Calculated properties

According to LAK, K2Se5 (space group C2/m) has a calculated smallest direct gap of 1.633 eV.